Computed values

[r2SCAN] intermetallic YbIrIn5 (space group P4/mmm): PDOS(EF) of ytterbium 5d orbitals per eV per atom of Yb = 0.35, PDOS(EF) of ytterbium 4f orbitals per eV per atom of Yb = 0.55, PDOS(EF) of iridium 5d orbitals per eV per atom of Ir = 0.37, PDOS(EF) of indium 5s orbitals per eV per atom of In = 0.043, PDOS(EF) of indium 5p orbitals per eV per atom of In = 0.21
[r2SCAN] Pd12Pt6Sn (space group R-3): saturation magnetisation μ_0M_s = 0.15 T, degree of spin polarisation at the Fermi energy = -20 %
[r2SCAN+rVV10] P6/mmm LaCu2(10-11) on R-3m AgScO2(0001): closest atomic contact across the interface = 2.32 Å, dipole potential step across the interface = 1.85 eV
[r2SCAN] Ca3Si9B36C (space group R3m), at T = 600 K: frequency below which phonons contribute 50% of κL in 100 nm grains = 128 1/cm, frequency below which phonons contribute 90% of κL in 100 nm grains = 314 1/cm